Computed values

Compound, Symmetry, Case, Functional, Result
Zn₂SrAs₂, "P-3m1, trigonal", -, r2SCAN, mean static permittivity 18.2; mean polar phonon 27 meV; mean phonon 17 meV
GaIn₃Au₂, "P-4m2, tetragonal", -, r2SCAN, interband ε2 (3 eV) 8.0; interband ε2 (5 eV) 3.6
Sr₃GeTe₄, "Pmn2₁, orthorhombic", -, r²SCAN+rVV10, theoretical least direct gap 2.02 eV; theoretical band gap with spin-orbit coupling 1.64 eV
Nb₂La₂N₅, "C2/m, monoclinic", -, r2SCAN, resistivity times mean free path along worst axis 64.9 ×10⁻¹⁶ Ω m²
HgMg₂Se₃, "Cc, monoclinic", -, r²SCAN+rVV10, mean on site force constant (Mg) 99 N/m; mean on site force constant (Hg) 69 N/m; mean on site force constant (Se) 113 N/m
Ir₆MoTi, "P-6m2, hexagonal", -, r2SCAN, interband ε2 (3 eV) 36; interband ε2 (5 eV) 12
CsIO₃, "R3m, rhombohedral", -2.4% biaxial strain in the (0001) plane, BLYP, "hole mass (harmonic mean over directions) 0.871 m_e; energy relative to the unstrained cell 3.654 meV/atom; mean in-plane stress, positive in tension -1.120 GPa"
Cr₈FeCo₂CuS₁₆, "R3m, rhombohedral", -, r2SCAN, effective density of valence states at 300 K 2.4e+19 per cm³; distance to the next valence band of its spin 0.00 eV; distance to the valence top of the other spin 0.12 eV
AuCaBa₂, "P4/mmm, tetragonal", -, PBEsol, resistivity at 300 K 38.4 μΩ cm
Eu₄LiB₃N₆, "Im-3m, cubic", "neutral Li vacancy, Li-rich", r2SCAN, unrelaxed formation energy 1.61 eV; change of net moment -1 μB
SnGa₃Pt₄Ba₂, "P-4m2, tetragonal", -, r2SCAN, resistivity times mean free path along worst axis 52.9 ×10⁻¹⁶ Ω m²
Y2O3, Ia-3, "F migration by the vacancy mechanism, bixbyite, on O's site, paired with a vacancy of O, charge +1", HSE06, migration barrier (in all three dimensions) 2.11 eV; top of the highest hop in which the guest moves 1.68 eV
In4NP2As, Pmm2, -, vdW-DF2, volume 26.6 Å³ per atom
CdFrCl₃, "Pm-3m, cubic", -, PET-MAD-S 1.6 (machine-learned potential), energy of formation -1.81 eV per atom
Fe2CuAuP2, Pm, -, r²SCAN+rVV10, density 9.41 g/cm³; energy above competing phases 167 meV/atom; cohesive energy 4.32 eV/atom; states at Fermi level 0.35 per eV per atom
AlAuAg₂F₆, "C2/m, monoclinic", -, r2SCAN, elastic constant (C11) 154 GPa; elastic constant (C12) 33.5 GPa; elastic constant (C13) 60.5 GPa; elastic constant (C22) 66.1 GPa; elastic constant (C23) 46.3 GPa; elastic constant (C33) 87.9 GPa